{"compound": "Li₂SiTeO₆", "space_group": "No. 146", "method": "r2SCAN+rVV10", "E_form [eV atom⁻¹]": -2.10}
{"compound": "I23 Bi12GeO20(110) on Pm-3m RbGeI3(110)", "method": "r2SCAN+rVV10 with HSE06 band edges", "valence band discontinuity ΔEv (positive if higher in Bi₁₂GeO₂₀) [eV]": -2.09}
{"compound": "Ba2RhPtIn4", "space_group": "Amm2", "method": "r2SCAN", "unscreened Drude plasma energy [eV]": 3.71, "smallest eigenvalue of the unscreened plasma frequency tensor [eV]": 3.36, "lowest plasmon energy ħω_pl [eV]": 10.53, "LSPR quality factor −ε′/ε″ (λ = 633 nm)": 0.17, "solar energy absorption of an opaque layer [%]": 43, "daylight transmittance of a 10 nm film [%]": 34}
{"compound": "MgY₃O", "space_group": "No. 221", "method": "r2SCAN", "Raman efficiency dS/dΩ of the most intense line [×10⁻⁹ per cm per sr]": 0, "Raman efficiency summed over all modes [×10⁻⁹ per cm per sr]": 0}
{"compound": "BeH2", "space_group": "I-42d", "method": "HSE06+BSE", "binding energy E_bind of the lowest momentum-direct exciton [eV]": 0.938, "optical gap (lowest bright exciton) [eV]": 6.092, "refractive index n at 589 nm with electron-hole interaction": 1.980, "measured": "BeH2 (phase not stated): refractive index = 1.648 (at 589 nm)"}
{"compound": "SnO", "space_group": "Pca21", "system": "at 2 GPa", "method": "r2SCAN+rVV10", "maximum first-shell bond length around tin [Å]": 2.114, "volume change [%]": -7.428}
{"compound": "MgAgF₃", "space_group": "No. 167", "system": "mobile holes (h⁺)", "method": "HSE06 with spin–orbit coupling", "remark": "The holes are so heavy that they may hop rather than move in bands, which the calculation assumes", "Seebeck coefficient at 900 K and a carrier concentration of 1e+18 cm⁻³ [μV K⁻¹]": 949, "Seebeck coefficient at 900 K and a carrier concentration of 1e+19 cm⁻³ [μV K⁻¹]": 751, "Seebeck coefficient at 900 K and a carrier concentration of 1e+20 cm⁻³ [μV K⁻¹]": 552, "Seebeck coefficient at 900 K and a carrier concentration of 1e+21 cm⁻³ [μV K⁻¹]": 354}
{"compound": "Fe7Ga5Al19", "space_group": "R-3", "method": "r2SCAN", "mass per unit volume [g/cm3]": 4.80, "E_hull (compound itself excluded from the hull) [meV/atom]": 46, "cohesive energy per atom [eV atom⁻¹]": 3.86}
{"compound": "C₁₀H₁₁NO₃S", "space_group": "No. 2", "method": "r2SCAN with spin–orbit coupling", "VB spin splitting [meV]": 0.00, "linear-in-k valence-band spin-splitting parameter [eV Å]": 0.00, "conduction-electron spin splitting [meV]": 0.00, "conduction-band spin-splitting constant α [eV Å]": 0.00}
{"compound": "Sn₂GaLiO₆", "space_group": "No. 146", "method": "SevenNet-0+D3(BJ) (machine-learned potential)", "lowest ω_opt(Γ) (< 0 if imaginary) [cm⁻¹]": 144.4}
{"compound": "Ir₂GaBiS₆", "space_group": "No. 11", "system": "missing gallium atom (v_Ga)", "method": "DD-RSH-CAM", "acceptor level (0/-) above Ev [eV]": 0.24, "acceptor level (0/-) below Ec [eV]": 1.52, "double acceptor level (-/2-) above Ev [eV]": 0.88, "double acceptor level (-/2-) below Ec [eV]": 0.88, "triple acceptor level (2-/3-) above Ev [eV]": 1.18, "triple acceptor level (2-/3-) below Ec [eV]": 0.58}
{"compound": "VMg₃Br₈", "space_group": "No. 166", "method": "r2SCAN+U+rVV10", "me* [mₑ]": 2.10}
{"compound": "aluminium vanadate", "space_group": "No. 12", "system": "substitutional chlorine on the oxygen site (Cl_O), Wyckoff position 4i (0.14, 0, 0.01), at the chemical potential limit that most favours the defect", "method": "r2SCAN with HSE06 band edges", "remark": "further charges may be stable", "ΔEf(q = +1) with the Fermi energy at the VBM [eV]": -0.59, "ΔEf(q = 0) with the Fermi energy at the VBM [eV]": 1.97}
{"compound": "KBr2", "space_group": "C2/m", "system": "(010) surface, 9.8 Å film", "method": "r2SCAN", "VBM depth below vacuum [eV]": 6.27}
{"compound": "strontium metavanadate", "space_group": "No. 62", "system": "at T = 600 K", "method": "r2SCAN", "median free path ℓ of the phonons that carry heat [nm]": 3.7, "median phonon group velocity (heat-carrying modes) [km/s]": 2.7, "median phonon scattering time for heat-carrying modes [ps]": 1.9}
{"compound": "Zn₃AuSr", "space_group": "No. 107", "method": "r2SCAN", "reflectance (λ = 450 nm) [%]": 68, "reflectance (λ = 550 nm) [%]": 73, "reflectance (λ = 633 nm) [%]": 77, "reflectance (λ = 650 nm) [%]": 78}